Within HSE06+D3(BJ), W2N3 (P63/mmc) (+1.2% uniaxial strain along [0001]) is found to have a mean atomic volume of 10.8 Å³ per atom.